DFT results

NiZnSiO4 in #63
functional: r2SCAN+U
electron occupation of the 3d subshell per zinc atom: 9.9
VBM-referenced center of mass of the occupied Zn 3d partial DOS: -4.85 eV
electron occupation of the 3d subshell per nickel atom: 8.2
VBM-referenced center of mass of the occupied Ni 3d partial DOS: -2.50 eV
electron occupation of the 3p subshell per silicon atom: 0.9
VBM-referenced center of mass of the occupied Si 3p partial DOS: -4.88 eV

Rb2SrZn3F12 in R-3m
functional: HSE
calculated band gap: 0.00 eV

C3H4KN9O3 in #2
functional: r2SCAN+rVV10
electron occupation of the 2p subshell per nitrogen atom: 3.0
VBM-referenced center of mass of the occupied N 2p partial DOS: -3.86 eV
electron occupation of the 1s subshell per hydrogen atom: 0.5
VBM-referenced center of mass of the occupied H 1s partial DOS: -5.30 eV

Ac2CeCs2S6 in #12
functional: r2SCAN+rVV10
principal component of the electric field gradient at the cesium site: -9.73 ×10²¹ V/m²
Cs quadrupolar asymmetry parameter η_Q: 0.14
magnitude of the Cs quadrupole coupling constant: 0.807 MHz
highest Cs NQR frequency: 0.173 MHz
principal component of the electric field gradient at the cerium site: 6.72 ×10²¹ V/m²
Ce quadrupolar asymmetry parameter η_Q: 0.19

InPt2Ti2Sb in #122, (001) in-plane biaxial strain of +2.4%, no out-of-plane cell relaxation
functional: MACE-MPA-0 (machine-learned potential)
strain energy: 18.34 meV/atom
⟨σ_∥⟩ (tension positive): 5.728 GPa

MoHf2Ge2 in #127
functional: GGA-PBEsol
density of states N(E) averaged over approximately E_F ± 0.2 eV: 0.287 states/eV per atom
G_Hill: 96.07 GPa
polycrystalline Young's modulus (Hill): 243.3 GPa
elastic stiffness c11: 273.0 GPa
elastic stiffness c12: 167.7 GPa
elastic stiffness c13: 107.0 GPa

fluorophenol (C6H5OF) in #4, (11-2) surface plane
functional: r2SCAN+rVV10
surface energy σ: 0.17 J/m2

ZnRhRuNb in #216
functional: r²SCAN
CIE L*: 78
a* coordinate in CIELAB color space: 3
b*: -5
CIELAB chroma: 6

Al2GaInN4 in #121
functional: PET-OMat-S (machine-learned potential)
average volume per atom: 12.1 Å³/atom

AlScMnS4 in #74
functional: r²SCAN
K_0: 85 GPa

NaCl-type ThGe
functional: r2SCAN+rVV10
density ρ: 9.04 g/cm3
energy relative to competing phases: -134 meV/atom
cohesive energy: 6.11 eV atom⁻¹
DOS(E_F): 0.24 per eV per atom
experimental value: density = 9.15 g/cm³ (NaCl type, pycnometry)

Ni2AcGe in #62
functional: r²SCAN
E_f: -0.45 eV atom⁻¹

PbSe2 in Pbcn
functional: PBE0
strong-absorption onset (α = 10 μm⁻¹): 1.663 eV
reflectance at 589 nm: 32.43 %
n at 589 nm: 3.494
n at 193 nm: 1.612
absorption index k at 193 nm: 2.688

Nb2Cu2Se3S in #11
functional: HSE
calculated smallest direct gap: 0.11 eV
calculated band gap including spin-orbit coupling: 0.00 eV

Ba3Tb2O5Cl2 in I4/mmm, electrons
functional: HSE
Seebeck coefficient α for a doping density of 1e+18/cm³ at 900 K: -593 μV/K
Seebeck coefficient α for a doping density of 1e+19/cm³ at 900 K: -396 μV/K
Seebeck coefficient α for a doping density of 1e+20/cm³ at 900 K: -207 μV/K
Seebeck coefficient α for a doping density of 1e+21/cm³ at 900 K: -72 μV/K

HfNb2Cr2N5 in R3m, Fe substituting for Cr (site 1 of 2), 1 in 8
functional: GGA-PBEsol
remark: doubtful
energy of substitution: 0.99 eV

Cd2MgSe2S in #36, Al_Mg defect, in the growth limit that most favours this defect
functional: r2SCAN+rVV10 with HSE06 band edges
E_f(q = +1, E_F = E_VBM): -1.92 eV
E_f(q = 0, E_F = E_VBM): 0.51 eV

TaCoLaBaO6 in #8
functional: r2SCAN+U
absolute local spin moment on Co including SOC: 2.62 μ_B

InSn3 in I4/mmm
functional: MACE-MPA-0 (machine-learned potential)
lowest zone-center optical phonon frequency (negative if imaginary): 33.88 cm⁻¹

Rb3GaBi2 in Ibam
functional: r2SCAN+rVV10
⟨q_Bader⟩(Rb): 0.71 e
⟨q_Bader⟩(Ga): 0.17 e
⟨q_Bader⟩(Bi): -1.15 e

Cd5MgTe6 in #21
functional: RS-DDH
calculated band gap: 1.68 eV

(100)-oriented inverse perovskite SnCa3O surface, terminated by a half-occupied layer of Ca2O over CaSn
functional: r²SCAN
remark: The ionisation energy lies outside the usual range, so it may be wrong
isotropic surface stress f (tensile positive): 0.4 N/m

Rh5Ni2 in #139
functional: r²SCAN
remark: metallic, and in good metals electrons carry most of the heat
Pugh's ratio B/G: 1.82
v_l: 6.13 km s⁻¹
shear sound velocity: 3.45 km s⁻¹
average sound speed v_avg: 3.84 km s⁻¹
Θ_D: 487 K
minimum lattice thermal conductivity κ_min: 1.3 W/mK

IrLa4AsSe2 in #10, 193Ir nuclear gamma resonance (NGR) spectrum
functional: r2SCAN+rVV10
iridium isomer shift referenced to metallic iridium: 3.67 mm/s